DFT results

- EuRhH3 (space group Pm-3m): PBEsol, quasi-harmonic to first order, at constant pressure molar heat capacity C_p at 300 K using the PBEsol functional 73.5 J/(mol K)
- BeHfSi (space group P63/mmc): PET-OMAD-S (machine-learned potential) entropy at 298.15 K 62.40 J/(mol K)